Computed values

Formula & Space group & Functional & Result \\
\hline
BaCaBiBr & R-3m & PET-MAD-S 1.6 (machine-learned potential) & volume of the unit cell (hexagonal axes) 955.7 Å³; number of atoms in the cell 24 \\
HgMnF$_4$ & P$\bar{4}$3m & DFT (PBEsol) & volume of the unit cell (6 atoms) 110.4 Å³; volume per atom 18.40 Å³ \\
Cs$_2$SnPbSb$_2$ & Pm & r2SCAN meta-GGA & volume of the unit cell (6 atoms) 255.4 Å³; volume per atom 42.56 Å³ \\
IrCuZnGa & I$\bar{4}$m2 & PET-OMAD-S (machine-learned potential) & volume of the unit cell (Z = 2) 105.4 Å³ \\
SnY$_4$S$_7$ & P$\bar{3}$m1 & vdW-DF-cx & volume of the unit cell (12 atoms) 298.2 Å³ \\
Bi2O2ICl & P4mm & r2SCAN+D4 & volume of the unit cell 131.0 Å³; number of formula units Z 1 \\
NiHg7OF & C2/m & r2SCAN meta-GGA & volume of the unit cell (Z = 4) 828.4 Å³ \\
marcasite NaO$_2$ & - & r2SCANh & volume of the unit cell 78.78 Å³; number of formula units Z 2 \\